Q: What does r2SCAN meta-GGA give for LuInGa2O6 (P31m, trigonal)?
A: The total magnetic moment per atom is 0.0 μ_B/atom.

Task: estimate the DFT (PBE) result for EuMgPd2 (Fm-3m, cubic).
Answer: total magnetic moment per atom 0.0 μ_B/atom

Q: What does r2SCAN+D4 give for SiPH6Br (R3)?
A: The total magnetic moment per atom is 0.0 μ_B/atom.

Q: What does DFT (PBE) give for In2ZrF6 (P-3m1, trigonal)?
A: The total magnetic moment per atom is 0.0 μ_B/atom.

Q: What does DFT (PBEsol) give for Ba2ZnWO6 (R-3m)?
A: The total magnetic moment per atom is 0.0 μ_B/atom.

Task: estimate the r2SCAN meta-GGA result for Ba4Ir5Cd (C2/m, monoclinic).
Answer: total magnetic moment per atom 0.0 μ_B/atom

Q: What does DFT-LDA give for Be(SCN)2 (C2, monoclinic)?
A: The total magnetic moment per atom is 0.0 μ_B/atom.

Q: What does r2SCAN meta-GGA give for Li3Pt2 (R-3m, rhombohedral)?
A: The total magnetic moment per atom is 0.0 μ_B/atom.